Compound	Space group	Functional	Result
Ce₂RhIr intermetallic	P2₁/m	DFT (r2SCAN)	zz component of the Rh electric-field-gradient tensor in its principal axis system -13.3 ×10²¹ V/m²; EFG asymmetry (Rh) 0.45
La₂Mg₃Ni₂Al intermetallic	Cm	DFT (r2SCAN)	zz component of the Al electric-field-gradient tensor in its principal axis system 1.33 ×10²¹ V/m²; EFG asymmetry (Al) 0.07; magnitude of the Al quadrupole coupling constant 4.73 MHz; maximum aluminum nuclear quadrupole resonance (NQR) frequency 1.42 MHz
C1 Ga1 N1 Zr3	P3̄m1	DFT (r2SCAN)	zz component of the N electric-field-gradient tensor in its principal axis system -0.51 ×10²¹ V/m²; EFG asymmetry (N) 0.00; magnitude of the N quadrupole coupling constant 0.254 MHz; maximum nitrogen nuclear quadrupole resonance (NQR) frequency 0.191 MHz
Cu2 S3 Se1	Pm	DFT (r2SCAN)	zz component of the Se electric-field-gradient tensor in its principal axis system 41.3 ×10²¹ V/m²; EFG asymmetry (Se) 0.19
MnPdPtIn intermetallic	I4̄m2	DFT (r2SCAN)	zz component of the Mn electric-field-gradient tensor in its principal axis system 0.33 ×10²¹ V/m²; EFG asymmetry (Mn) 0.00; magnitude of the Mn quadrupole coupling constant 2.66 MHz; maximum manganese nuclear quadrupole resonance (NQR) frequency 0.798 MHz; zz component of the Pd electric-field-gradient tensor in its principal axis system -2.11 ×10²¹ V/m²; EFG asymmetry (Pd) 0.30
Ra2CuMn(P2O7)2	P1	r2SCAN+U	zz component of the Cu electric-field-gradient tensor in its principal axis system -17.5 ×10²¹ V/m²; EFG asymmetry (Cu) 0.07; magnitude of the Cu quadrupole coupling constant 93.0 MHz; maximum copper nuclear quadrupole resonance (NQR) frequency 46.6 MHz; zz component of the Mn electric-field-gradient tensor in its principal axis system 7.47 ×10²¹ V/m²; EFG asymmetry (Mn) 0.20
MnNpO4(OH)2	P-1	r2SCAN+U	zz component of the Mn electric-field-gradient tensor in its principal axis system 2.17 ×10²¹ V/m²; EFG asymmetry (Mn) 0.53; magnitude of the Mn quadrupole coupling constant 17.3 MHz; maximum manganese nuclear quadrupole resonance (NQR) frequency 4.95 MHz; zz component of the H electric-field-gradient tensor in its principal axis system 4.07 ×10²¹ V/m²; EFG asymmetry (H) 0.08
YCu3Rh4O12	Im-3	r2SCAN+U	zz component of the Y electric-field-gradient tensor in its principal axis system 0.00 ×10²¹ V/m²; zz component of the Cu electric-field-gradient tensor in its principal axis system -6.29 ×10²¹ V/m²; EFG asymmetry (Cu) 0.57; magnitude of the Cu quadrupole coupling constant 33.4 MHz; maximum copper nuclear quadrupole resonance (NQR) frequency 17.6 MHz; zz component of the Rh electric-field-gradient tensor in its principal axis system 8.13 ×10²¹ V/m²
BaMoCoP₂ (barium molybdenum cobalt phosphide)	I4̄m2	DFT (r2SCAN)	zz component of the P electric-field-gradient tensor in its principal axis system 3.55 ×10²¹ V/m²; EFG asymmetry (P) 0.46
TlMo₃Se₃ (thallium molybdenum selenide)	P6₃/m	r2SCAN+rVV10	zz component of the Tl electric-field-gradient tensor in its principal axis system 3.48 ×10²¹ V/m²; EFG asymmetry (Tl) 0.00; zz component of the Mo electric-field-gradient tensor in its principal axis system -6.63 ×10²¹ V/m²; EFG asymmetry (Mo) 0.72; magnitude of the Mo quadrupole coupling constant 3.53 MHz; maximum molybdenum nuclear quadrupole resonance (NQR) frequency 0.977 MHz
K₂Sc₂Bi₂Se (potassium scandium bismuth selenide)	I4/mmm	r2SCAN+rVV10	zz component of the Se electric-field-gradient tensor in its principal axis system -0.37 ×10²¹ V/m²; EFG asymmetry (Se) 0.00
Ba₂MgIn₄Sn₃ intermetallic	P4̄m2	DFT (r2SCAN)	zz component of the Ba electric-field-gradient tensor in its principal axis system 1.59 ×10²¹ V/m²; EFG asymmetry (Ba) 0.83; magnitude of the Ba quadrupole coupling constant 9.10 MHz; maximum barium nuclear quadrupole resonance (NQR) frequency 5.05 MHz; zz component of the Mg electric-field-gradient tensor in its principal axis system -0.89 ×10²¹ V/m²; EFG asymmetry (Mg) 0.00
Na3Co(CO3)(PO4)	P21	r2SCAN+U	zz component of the Co electric-field-gradient tensor in its principal axis system 9.63 ×10²¹ V/m²; EFG asymmetry (Co) 0.18; magnitude of the Co quadrupole coupling constant 97.8 MHz; maximum cobalt nuclear quadrupole resonance (NQR) frequency 20.9 MHz; zz component of the C electric-field-gradient tensor in its principal axis system 3.05 ×10²¹ V/m²; EFG asymmetry (C) 0.05
Hg5O4Cl2	Ibam	DFT (r2SCAN)	zz component of the O electric-field-gradient tensor in its principal axis system -9.78 ×10²¹ V/m²; EFG asymmetry (O) 0.46; magnitude of the O quadrupole coupling constant 6.05 MHz; maximum oxygen nuclear quadrupole resonance (NQR) frequency 1.75 MHz; zz component of the Cl electric-field-gradient tensor in its principal axis system 2.45 ×10²¹ V/m²; EFG asymmetry (Cl) 0.63
As1 K2 Mg2 Sb1	P4mm	r2SCAN+rVV10	zz component of the Mg electric-field-gradient tensor in its principal axis system 0.42 ×10²¹ V/m²; EFG asymmetry (Mg) 0.72; magnitude of the Mg quadrupole coupling constant 2.00 MHz; maximum magnesium nuclear quadrupole resonance (NQR) frequency 0.555 MHz; zz component of the Sb electric-field-gradient tensor in its principal axis system 5.51 ×10²¹ V/m²; EFG asymmetry (Sb) 0.00
YCuMg₃₀O₃₂ (yttrium copper magnesium oxide)	P4/mmm	DFT (r2SCAN)	zz component of the Y electric-field-gradient tensor in its principal axis system 1.57 ×10²¹ V/m²; EFG asymmetry (Y) 0.00; zz component of the Cu electric-field-gradient tensor in its principal axis system -0.111 ×10²¹ V/m²; EFG asymmetry (Cu) 0.00; magnitude of the Cu quadrupole coupling constant 0.591 MHz; maximum copper nuclear quadrupole resonance (NQR) frequency 0.296 MHz
Na2Hf2SnSe6	C2/m	r2SCAN+rVV10	zz component of the Na electric-field-gradient tensor in its principal axis system -0.156 ×10²¹ V/m²; EFG asymmetry (Na) 0.13; magnitude of the Na quadrupole coupling constant 0.393 MHz; maximum sodium nuclear quadrupole resonance (NQR) frequency 0.197 MHz; zz component of the Hf electric-field-gradient tensor in its principal axis system 1.36 ×10²¹ V/m²; EFG asymmetry (Hf) 0.59
YSc2Ag4Si4	Immm	DFT (r2SCAN)	zz component of the Ag electric-field-gradient tensor in its principal axis system -3.00 ×10²¹ V/m²; EFG asymmetry (Ag) 0.18
Ca₅Au₂Zn intermetallic	I4/mcm	DFT (r2SCAN)	zz component of the Zn electric-field-gradient tensor in its principal axis system -0.30 ×10²¹ V/m²; EFG asymmetry (Zn) 0.00; magnitude of the Zn quadrupole coupling constant 0.883 MHz; maximum zinc nuclear quadrupole resonance (NQR) frequency 0.265 MHz
Sc₅ZrPt₄ intermetallic	P4/mmm	DFT (r2SCAN)	zz component of the Zr electric-field-gradient tensor in its principal axis system 5.50 ×10²¹ V/m²; EFG asymmetry (Zr) 0.00; magnitude of the Zr quadrupole coupling constant 23.4 MHz; maximum zirconium nuclear quadrupole resonance (NQR) frequency 7.03 MHz
Sr₂Mg₃Zn₄Al intermetallic	P4̄m2	DFT (r2SCAN)	zz component of the Sr electric-field-gradient tensor in its principal axis system 1.14 ×10²¹ V/m²; EFG asymmetry (Sr) 0.81; magnitude of the Sr quadrupole coupling constant 8.39 MHz; maximum strontium nuclear quadrupole resonance (NQR) frequency 1.32 MHz; zz component of the Al electric-field-gradient tensor in its principal axis system 0.49 ×10²¹ V/m²; EFG asymmetry (Al) 0.00
Ti2TlC	P63/mmc	DFT (r2SCAN)	zz component of the Ti electric-field-gradient tensor in its principal axis system 2.76 ×10²¹ V/m²; EFG asymmetry (Ti) 0.00; magnitude of the Ti quadrupole coupling constant 16.5 MHz; maximum titanium nuclear quadrupole resonance (NQR) frequency 3.53 MHz; zz component of the Tl electric-field-gradient tensor in its principal axis system -60.2 ×10²¹ V/m²; EFG asymmetry (Tl) 0.00
RbAcS₂ (rubidium actinium sulfide)	R3̄m	r2SCAN+rVV10	zz component of the S electric-field-gradient tensor in its principal axis system 0.22 ×10²¹ V/m²; EFG asymmetry (S) 0.00; magnitude of the S quadrupole coupling constant 0.370 MHz; maximum sulfur nuclear quadrupole resonance (NQR) frequency 0.185 MHz
O4 Rh1 Sb1	Cmmm	DFT (r2SCAN)	zz component of the Rh electric-field-gradient tensor in its principal axis system -2.60 ×10²¹ V/m²; EFG asymmetry (Rh) 0.10; zz component of the Sb electric-field-gradient tensor in its principal axis system -11.2 ×10²¹ V/m²; EFG asymmetry (Sb) 0.89; magnitude of the Sb quadrupole coupling constant 147 MHz; maximum antimony nuclear quadrupole resonance (NQR) frequency 39.7 MHz
Cl2 F5 Mn2 Tl3	I4/mmm	r2SCAN+U+rVV10	zz component of the Mn electric-field-gradient tensor in its principal axis system -0.35 ×10²¹ V/m²; EFG asymmetry (Mn) 0.00; magnitude of the Mn quadrupole coupling constant 2.78 MHz; maximum manganese nuclear quadrupole resonance (NQR) frequency 0.833 MHz; zz component of the Cl electric-field-gradient tensor in its principal axis system 3.72 ×10²¹ V/m²; EFG asymmetry (Cl) 0.00
NaPbIn₂Br₆ (sodium lead indium bromide)	R3	r2SCAN+rVV10	zz component of the Na electric-field-gradient tensor in its principal axis system 0.073 ×10²¹ V/m²; EFG asymmetry (Na) 0.31; magnitude of the Na quadrupole coupling constant 0.184 MHz; maximum sodium nuclear quadrupole resonance (NQR) frequency 0.093 MHz; zz component of the Pb electric-field-gradient tensor in its principal axis system -1.07 ×10²¹ V/m²; EFG asymmetry (Pb) 0.76
Sr2Pd6SiSb	C2/m	DFT (r2SCAN)	zz component of the Sr electric-field-gradient tensor in its principal axis system 2.02 ×10²¹ V/m²; EFG asymmetry (Sr) 0.11; magnitude of the Sr quadrupole coupling constant 14.9 MHz; maximum strontium nuclear quadrupole resonance (NQR) frequency 2.48 MHz; zz component of the Si electric-field-gradient tensor in its principal axis system -4.93 ×10²¹ V/m²; EFG asymmetry (Si) 0.31
Sc₂Pt₂InGa₃ intermetallic	Cm	DFT (r2SCAN)	zz component of the In electric-field-gradient tensor in its principal axis system 3.41 ×10²¹ V/m²; EFG asymmetry (In) 0.91; magnitude of the In quadrupole coupling constant 63.7 MHz; maximum indium nuclear quadrupole resonance (NQR) frequency 9.86 MHz
Ca₂Rh₂Al₃ intermetallic	C2/m	DFT (r2SCAN)	zz component of the Ca electric-field-gradient tensor in its principal axis system -3.94 ×10²¹ V/m²; EFG asymmetry (Ca) 0.25; magnitude of the Ca quadrupole coupling constant 3.89 MHz; maximum calcium nuclear quadrupole resonance (NQR) frequency 0.828 MHz; zz component of the Rh electric-field-gradient tensor in its principal axis system -10.9 ×10²¹ V/m²; EFG asymmetry (Rh) 0.17
IrAsSe	Pca21	DFT (r2SCAN)	zz component of the As electric-field-gradient tensor in its principal axis system 25.2 ×10²¹ V/m²; EFG asymmetry (As) 0.01; magnitude of the As quadrupole coupling constant 189 MHz; maximum arsenic nuclear quadrupole resonance (NQR) frequency 94.7 MHz; zz component of the Se electric-field-gradient tensor in its principal axis system 10.3 ×10²¹ V/m²; EFG asymmetry (Se) 0.08
NaCdSbS3	C2/c	DFT (r2SCAN)	zz component of the Na electric-field-gradient tensor in its principal axis system 0.57 ×10²¹ V/m²; EFG asymmetry (Na) 0.34; magnitude of the Na quadrupole coupling constant 1.43 MHz; maximum sodium nuclear quadrupole resonance (NQR) frequency 0.727 MHz; zz component of the Sb electric-field-gradient tensor in its principal axis system -25.1 ×10²¹ V/m²; EFG asymmetry (Sb) 0.32
CeNbGe₃ (cerium niobium germanide)	P6₃/mmc	DFT (r2SCAN)	zz component of the Nb electric-field-gradient tensor in its principal axis system -5.67 ×10²¹ V/m²; EFG asymmetry (Nb) 0.00; magnitude of the Nb quadrupole coupling constant 43.9 MHz; maximum niobium nuclear quadrupole resonance (NQR) frequency 7.31 MHz; zz component of the Ge electric-field-gradient tensor in its principal axis system 4.04 ×10²¹ V/m²; EFG asymmetry (Ge) 0.25